Calculated properties

r2SCAN+rVV10 gives Sn2LaSrAs (space group #11) a unit cell volume of 311.8 Å³, a number of atoms in the cell of 10 and a volume per atom of 31.18 Å³.
DFT-PBEsol predicts that Mg2Cr2P2BrCl (space group Cmm2) has a unit cell volume of 372.2 Å³, a number of formula units Z of 2 and a volume per atom of 23.26 Å³.
DFT (r2SCAN) gives rhombohedral AlBiO3 a unit cell volume (hexagonal axes) of 333.8 Å³ and a number of atoms in the cell of 30.
PET-OMAD-S (machine-learned potential) predicts that Ca4NAsTe (space group #63) has a unit cell volume (28 atoms) of 670.4 Å³ and a volume per atom of 23.94 Å³.